DFT results

crystal & symmetry & theory & plasma frequency [eV] & rms Fermi velocity [×10⁵ m/s] & resistivity times mean free path [×10⁻¹⁶ Ω m²] & lowest plasma frequency [eV] & highest plasma frequency [eV] & resistivity times mean free path along best axis [×10⁻¹⁶ Ω m²] \\
\hline
MgHfZnSn & Pmmm & DFT (r2SCAN) & 5.42 & 7.89 & 14.2 & 5.02 & 5.71 & 13.2 \\
alpha-TiPt & - & DFT (r2SCAN) & 4.05 & 3.64 & 12.5 & 3.23 & 4.92 & 8.57 \\